{"compound": "Ni2AuGa", "space_group": "Pmma, orthorhombic", "method": "PBEsol", "unit cell volume (8 atoms) [Å³]": 101.8}
{"compound": "Ni8CuAg", "space_group": "P4/m, tetragonal", "method": "PBEsol", "cell volume V [Å³]": 110.9, "number of formula units Z": 1, "volume per atom [Å³]": 11.09}